Simulation summary

zinc orthovanadate in P4_332 | r²SCAN+U | unit cell volume 576.7 Å³ | number of formula units Z 4
Ga3AlN2P2 in Cmm2 | PBEsol+D3(BJ) | volume of the unit cell 242.1 Å³ | number of formula units Z 2 | volume per atom 15.13 Å³
Rh-In compound RhIn2 in P-62m | DFT (PBEsol) | cell volume 168.8 Å³ | number of atoms in the cell 9
MnFeCo6Pt2Ni6 in I-42m | DFT (PBEsol) | volume of the unit cell 358.1 Å³ | number of atoms in the cell 32 | volume per atom 11.19 Å³
collapsed tetragonal Ca122 | DFT (PBEsol) | conventional cell volume 159.1 Å³ | number of formula units Z 2 | volume per atom 15.91 Å³
Pb3MnBi2O9 in P-3m1 | CHGNet 0.3.0 (machine-learned potential) | unit cell volume (15 atoms) 227.2 Å³
calcite-type ferrous carbonate | CHGNet 0.3.0 (machine-learned potential) | volume of the unit cell (hexagonal axes, 30 atoms) 305.7 Å³ | volume per atom 10.19 Å³
Sr2HfRuO6 (strontium hafnium ruthenium oxide) in I4/m | DFT (PBE) | volume of the conventional unit cell (Z = 2) 262.8 Å³
ZrHf2Nb in Pmm2 | PET-OMAD-S (machine-learned potential) | unit cell volume (Z = 1) 83.41 Å³ | volume per atom 20.85 Å³
Pd-Ni-Ga compound PdNi2Ga in P4/mmm | mBEEF | unit cell volume (Z = 1) 48.75 Å³ | volume per atom 12.19 Å³
In3GaP2As2 in Cm | WC | unit cell volume 412.9 Å³ | number of formula units Z 2 | volume per atom 25.81 Å³
Ir-Al compound IrAl in R-3m | LAK | cell volume (hexagonal axes) 81.19 Å³ | number of atoms in the cell 6
NaAsN2 in I-42d | DFT (r2SCAN) | cell volume (Z = 4) 199.8 Å³
hafnium ditelluride in P-3m1 | r²SCAN+rVV10 | volume of the conventional unit cell 92.73 Å³ | number of atoms in the cell 3 | volume per atom 30.91 Å³
fluorapatite (calcium fluoride phosphate) | MS2 | unit cell volume 522.1 Å³ | number of formula units Z 2
W4VN5 (tungsten vanadium nitride) in P-6m2 | DFT (r2SCAN) | unit cell volume (Z = 1) 98.71 Å³ | volume per atom 9.871 Å³
MgWB4 in Cmmm | DFT (r2SCAN) | conventional cell volume (Z = 4) 234.7 Å³
KH2PO3Te in Cm | DFT (r2SCAN) | unit cell volume (Z = 2) 263.8 Å³
C9H8O2S in P2_1 | r²SCAN+rVV10 | conventional cell volume 400.8 Å³ | number of formula units Z 2 | volume per atom 10.02 Å³
BeZn3SeTe3 in Amm2 | hybrid DFT (HSE06) | volume of the unit cell (16 atoms) 411.9 Å³ | volume per atom 25.74 Å³
titanium in Ibam | hybrid DFT (HSE06) | cell volume V 207.2 Å³ | number of atoms in the cell 12
In3Al2P4Sb in Imm2 | DFT (r2SCAN) | cell volume 503.5 Å³ | number of formula units Z 2
Sc-Pd-Ag compound Sc2PdAg in Immm | HISS | volume of the unit cell 152.6 Å³ | number of formula units Z 2
HgCd4O5 (mercury cadmium oxide) in I4/m | DFT (r2SCAN) | cell volume V 266.0 Å³ | number of formula units Z 2 | volume per atom 13.30 Å³
CsAgO (cesium silver oxide) in I4/mmm | CAM-B3LYP | volume of the conventional unit cell (24 atoms) 679.5 Å³ | volume per atom 28.31 Å³
SrSiVSbO8 in P3 | LDA+U | volume of the unit cell (Z = 1) 149.9 Å³
Ni5AlB2 (nickel aluminum boride) in Immm | DFT (r2SCAN) | unit-cell volume (Z = 2) 159.4 Å³
L12 MnPd3 | DFT (r2SCAN) | cell volume V 59.40 Å³ | number of formula units Z 1
BaRuIrGe2 (barium ruthenium iridium germanide) in F222 | DFT (r2SCAN) | conventional cell volume (20 atoms) 421.1 Å³
Li3Al2VO6 (lithium aluminum vanadium oxide) in C2/m | DFT (r2SCAN) | unit cell volume 200.9 Å³ | number of atoms in the cell 24
MgTi4N2 (magnesium titanium nitride) in R3m | DFT (r2SCAN) | unit cell volume (hexagonal axes, 21 atoms) 286.9 Å³
tungsten trisulphide in Pm-3m | RPBE | cell volume (4 atoms) 105.2 Å³